Calculated properties

PBEsol predicts that Fe1 Mo1 Pt2 in P4/mmm has a volume of the conventional unit cell of 56.61 Å³ and a number of formula units Z of 1.
r²SCAN predicts that B2 Hf2 Mo1 Ru5 in P4/mbm has a unit cell volume (20 atoms) of 269.2 Å³.
PBE predicts that S2 Se1 Te1 Zn4 in P3m1 has a unit-cell volume (8 atoms) of 186.2 Å³.
HSE06 predicts that In1 Sc8 in I4/mmm has a cell volume V of 441.2 Å³ and a number of atoms in the cell of 18.